CuSiO3 (space group Pmma) by DFT (r²SCAN) -> E<sub>g</sub> (r2SCAN starting point of G0W0) 1.66 eV